DFT results

the RPA on formation and cohesion (on r2SCAN's orbitals) gives Ag3AsS3 (silver thioarsenite) [R3c] an E_coh (RPA) of 2.90 eV per atom.

the RPA on formation and cohesion (on r2SCAN's orbitals) gives BaAlSi5O2N7 [P1] an E_coh (RPA) of 5.83 eV per atom and a random-phase-approximation (RPA) formation energy of -1.72 eV per atom.